DFT results

Task: estimate the r2SCAN+rVV10 result for orthorhombic NpBr₃ (Cmcm, #63).
Answer: Nv at 300 K 6.6e+20 cm^-3 and E(VB) − E(VB−1) in the spin channel of the valence-band maximum 0.00 eV

Q: What does DFT-r2SCAN give for orthorhombic K₂Cu₂(SO₄)₃ (P2₁2₁2₁, #19)?
A: The Nv at 300 K is 4.3e+20 cm^-3, the E(VB) − E(VB−1) in the spin channel of the valence-band maximum is 0.00 eV and the E_VBM − E_VBM(opposite spin) is 0.48 eV.

Q: What does r2SCAN+U give for orthorhombic LiCoP₃O₉ (P2₁2₁2₁, #19)?
A: The Nv at 300 K is 1.6e+20 cm^-3, the E(VB) − E(VB−1) in the spin channel of the valence-band maximum is 0.00 eV and the E_VBM − E_VBM(opposite spin) is 0.64 eV.

Q: What does r2SCAN+U give for triclinic CoMnV₄O₁₂ (P1, #1)?
A: The Nv at 300 K is 9.7e+20 cm^-3, the E(VB) − E(VB−1) in the spin channel of the valence-band maximum is 0.05 eV and the E_VBM − E_VBM(opposite spin) is 0.55 eV.

Task: estimate the r2SCAN+U result for orthorhombic CsAgNiF₅ (Imma, #74).
Answer: Nv at 300 K 4.1e+20 cm^-3, E(VB) − E(VB−1) in the spin channel of the valence-band maximum 0.00 eV and E_VBM − E_VBM(opposite spin) 0.11 eV

Q: What does r2SCAN+U give for trigonal GdCoTeO₆ (P3̄1c, #163)?
A: The Nv at 300 K is 1.2e+21 cm^-3, the E(VB) − E(VB−1) in the spin channel of the valence-band maximum is 0.00 eV and the E_VBM − E_VBM(opposite spin) is 0.03 eV.

Q: What does DFT-r2SCAN give for monoclinic Na₃AgPu₂S₆ (C2/m, #12)?
A: The Nv at 300 K is 5.5e+19 cm^-3, the E(VB) − E(VB−1) in the spin channel of the valence-band maximum is 0.25 eV and the E_VBM − E_VBM(opposite spin) is 0.40 eV.

Task: estimate the r2SCAN+U result for monoclinic MgV₂O₂F₆ (C2, #5).
Answer: Nv at 300 K 8.8e+20 cm^-3, E(VB) − E(VB−1) in the spin channel of the valence-band maximum 0.08 eV and E_VBM − E_VBM(opposite spin) 1.89 eV

Q: What does r2SCAN+U give for Sr2NiPaO6 (C2/m)?
A: The Nv at 300 K is 2.5e+19 cm^-3, the E(VB) − E(VB−1) in the spin channel of the valence-band maximum is 0.91 eV and the E_VBM − E_VBM(opposite spin) is 0.63 eV.

Q: What does r2SCAN+rVV10 give for RbCuIrCl6 (C2)?
A: The Nv at 300 K is 2.9e+20 cm^-3, the E(VB) − E(VB−1) in the spin channel of the valence-band maximum is 0.12 eV and the E_VBM − E_VBM(opposite spin) is 0.11 eV.

Q: What does DFT-r2SCAN give for rhombohedral FrReF₆ (R3̄m, #166)?
A: The Nv at 300 K is 1.7e+21 cm^-3 and the E(VB) − E(VB−1) in the spin channel of the valence-band maximum is 0.00 eV.

Q: What does r2SCAN+rVV10 give for triclinic C₁₂H₁₂Cl₄N₂O₂Pu (P1̄, #2)?
A: The Nv at 300 K is 8.1e+20 cm^-3, the E(VB) − E(VB−1) in the spin channel of the valence-band maximum is 0.09 eV and the E_VBM − E_VBM(opposite spin) is 0.14 eV.

Task: estimate the r2SCAN+U result for CaAgNiF6 (C2/c).
Answer: Nv at 300 K 1.1e+20 cm^-3, E(VB) − E(VB−1) in the spin channel of the valence-band maximum 0.13 eV and E_VBM − E_VBM(opposite spin) 0.49 eV

Q: What does r2SCAN+U give for NaLiMoCl6 (P-31c)?
A: The Nv at 300 K is 1.4e+20 cm^-3, the E(VB) − E(VB−1) in the spin channel of the valence-band maximum is 0.00 eV and the E_VBM − E_VBM(opposite spin) is 0.75 eV.

Task: estimate the r2SCAN+rVV10 result for orthorhombic Hg₃PuO₂F₆ (Cmmm, #65).
Answer: Nv at 300 K 1.7e+20 cm^-3, E(VB) − E(VB−1) in the spin channel of the valence-band maximum 0.03 eV and E_VBM − E_VBM(opposite spin) 0.00 eV

Task: estimate the r2SCAN+rVV10 result for Cs2LaPuS4 (P2/m).
Answer: Nv at 300 K 1.3e+20 cm^-3, E(VB) − E(VB−1) in the spin channel of the valence-band maximum 0.00 eV and E_VBM − E_VBM(opposite spin) 1.59 eV